GGA-PBEsol gives the Ba-Ca-Au compound Ba2CaAu (space group P4/mmm) a unit cell volume of 158.7 Å³ and a number of formula units Z of 1.